{"compound": "intermetallic Sc4Hf2Tc3Al3", "space_group": "No. 164", "method": "r2SCAN", "cell volume [Å³]": 217.1, "number of atoms in the cell": 12, "volume per atom [Å³]": 18.09}
{"compound": "calcium cadmium selenide Ca2CdSe3", "space_group": "No. 15", "method": "r2SCAN+rVV10", "cell volume [Å³]": 595.0, "number of atoms in the cell": 24}
{"compound": "InGa2As3", "space_group": "I-4m2", "method": "r2SCAN", "cell volume (Z = 2) [Å³]": 295.0}
{"compound": "intermetallic Nb2MoTc2", "space_group": "No. 99", "method": "r2SCAN", "cell volume (Z = 2) [Å³]": 159.4}
{"compound": "CuBO2", "space_group": "I-4m2", "method": "r2SCAN+U", "cell volume [Å³]": 68.08, "number of formula units Z": 2, "volume per atom [Å³]": 8.510}
{"compound": "strontium magnesium tin oxide Sr5MgSn2O", "space_group": "No. 8", "method": "r2SCAN", "cell volume (Z = 2) [Å³]": 547.6, "volume per atom [Å³]": 30.42}
{"compound": "intermetallic Hf6TaNbAl4", "space_group": "No. 12", "method": "r2SCAN", "cell volume (24 atoms) [Å³]": 456.2}
{"compound": "Cd4HfSnO8", "space_group": "P2/m", "method": "PBE", "cell volume (14 atoms) [Å³]": 187.1, "volume per atom [Å³]": 13.36}
{"compound": "TaIr3Al2", "space_group": "P4/mmm", "method": "LDA", "cell volume (Z = 1) [Å³]": 83.05}
{"compound": "MoSiC2", "space_group": "No. 160", "method": "PBEsol", "cell volume (hexagonal axes, Z = 3) [Å³]": 137.6}
{"compound": "AlNb4", "space_group": "I4/m", "method": "r2SCAN", "cell volume (10 atoms) [Å³]": 177.7}
{"compound": "Na2Ca2SeTeF2", "space_group": "No. 99", "method": "r2SCAN+rVV10", "cell volume [Å³]": 165.0, "number of atoms in the cell": 8}
{"compound": "elpasolite caesium sodium bismuth chloride", "method": "r2SCAN", "cell volume (40 atoms) [Å³]": 1284}
{"compound": "lead lanthanum tantalum oxide Pb2LaTaO6", "space_group": "No. 123", "method": "r2SCAN", "cell volume [Å³]": 162.0, "number of formula units Z": 1}
{"compound": "Ti6BSi2", "space_group": "No. 189", "method": "MACE-MPA-0 (machine-learned potential)", "cell volume (9 atoms) [Å³]": 131.6}
{"compound": "L11 CuPt", "space_group": "No. 166", "method": "LDA", "cell volume (hexagonal axes) [Å³]": 78.11, "number of atoms in the cell": 6}
{"compound": "ThSrAsN", "space_group": "No. 216", "method": "r2SCAN+rVV10", "cell volume (Z = 16) [Å³]": 1547}
{"compound": "Sr2Te7O16", "space_group": "No. 1", "method": "r2SCAN", "cell volume [Å³]": 436.0, "number of formula units Z": 1}
{"compound": "cesium barium arsenide CsBaAs", "space_group": "No. 129", "method": "r2SCAN", "cell volume [Å³]": 279.1, "number of formula units Z": 2, "volume per atom [Å³]": 46.52}
{"compound": "Sn3GeO4", "space_group": "C2/m", "method": "rev-vdW-DF2", "cell volume [Å³]": 560.3, "number of atoms in the cell": 32, "volume per atom [Å³]": 17.51}
{"compound": "Al8P7As", "space_group": "No. 146", "method": "GFN1-xTB (tight binding)", "cell volume (hexagonal axes, 48 atoms) [Å³]": 949.7}
{"compound": "epsilon-cobalt monosilicide", "method": "PBEsol", "cell volume (Z = 4) [Å³]": 84.41}
{"compound": "C12H16F6O6", "space_group": "No. 18", "method": "r2SCAN+rVV10", "cell volume [Å³]": 743.2, "number of atoms in the cell": 80}
{"compound": "Pb2VO4", "space_group": "I4/mmm", "method": "optB88-vdW", "cell volume [Å³]": 195.7, "number of formula units Z": 2}